Within DFT (PBEsol), CuRhIr<sub>2</sub> [Pmm2] is found to have a cell volume V (Z = 1) of 53.35 Å³.

Within r²SCAN+rVV10, BN (boron nitride) [F-43m] is found to have a cell volume V of 46.96 Å³ and a number of formula units Z of 4.